| crystal | symmetry | theory | correction by AFQMC to the cohesive energy [eV per atom] |
|---|---|---|---|
| GeSiON₂ | No. 8 | AFQMC on cohesion (against r2SCAN) | 0.07 |
| elpasolite Rb₂KInF₆ | - | AFQMC on cohesion (against r2SCAN) | 0.01 |
| CuGa₂PN₄ | No. 121 | AFQMC on cohesion (against r2SCAN) | 0.07 |